DFT results

Fm3̄m CaF₂(110) on R3̄ Y₆WO₁₂(011̄2) by r2SCAN+rVV10 → work of separation 1.56 J/m², shortest distance across 2.24 Å, interface dipole 0.726 eV
Imma BaAg₂(112) on Im3̄m Mo(110) by r2SCAN+rVV10 → work of separation 2.26 J/m², shortest distance across 2.72 Å, contact potential -1.88 eV
R-3m As(0001) on P-31m CdAs2O6(10-11) by r2SCAN+rVV10 (remark: this method failed a lab check: work of separation) → work of separation 0.47 J/m²
I4₁/amd ScPO₄(100) on Fm3̄m GeTe(110) by r2SCAN+rVV10 → work of separation 0.54 J/m², shortest distance across 2.30 Å, interface dipole 0.12 eV
Fm3̄m ZrN(100) on Fm3̄m SrO(100) by r2SCAN+rVV10 (remark: this method failed a lab check: work of separation) → work of separation 0.70 J/m²
F4̄3m BeS(110) on Fm3̄m ZrO₂(110) by r2SCAN+rVV10 → work of separation 1.87 J/m², shortest distance across 1.59 Å, interface dipole 2.59 eV
P4̄m2 InGaP₂(100) [zincblende (110)] on Fm3̄m CaF₂(110) by r2SCAN+rVV10 → work of separation 0.797 J/m², shortest distance across 2.29 Å, interface dipole 2.15 eV
Fm3̄m PtIn₂(111) on P6̄m2 WC(101̄1) by r2SCAN+rVV10 → work of separation 2.84 J/m², shortest distance across 2.37 Å, contact potential -0.10 eV
I4/m Ta4N5(001) on P63/mmc MnTe(11-20) by r2SCAN+rVV10 (remark: this method failed a lab check: work of separation) → work of separation 0.98 J/m²
P4/mmm FeNi(100) on P3̄m1 La₂O₃(0001) by r2SCAN+rVV10 (remark: this method failed a lab check: work of separation) → work of separation 1.83 J/m²
bilayer NbSe2 by r2SCAN+rVV10 (remark: this method failed a lab check: work of separation) → work of separation 0.376 J/m²
Cr(110)–KCl(001) interface by r2SCAN+rVV10 (remark: this method failed a lab check: a work of adhesion's change between two substrates) → work of separation 0.420 J/m², work of adhesion (at most twice the metal's surface energy) 0.419 J/m², contact angle 150 degrees
R-3m RbSmS2(10-14) on P-4m2 Si3Ge(210) [diamond structure (310)] by r2SCAN+rVV10 → work of separation 0.64 J/m², shortest distance across 2.24 Å, interface dipole -1.33 eV
AgMg(110)–NiSi(111) interface by r2SCAN+rVV10 → work of separation 2.22 J/m², work of adhesion (at most twice the metal's surface energy) 2.18 J/m², contact angle 0 degrees, spacing 1.85 Å
P63/mmc PtSb(10-11) on Pa-3 MgSe2(100) by r2SCAN+rVV10 (remark: this method failed a lab check: work of separation) → work of separation 0.889 J/m²
P3̄m1 Hf₂N₂S(011̄1) on P4₂/nmc ZrO₂(100), lattice match 3 by r2SCAN+rVV10 → work of separation 1.75 J/m², shortest distance across 2.08 Å, interface dipole 1.56 eV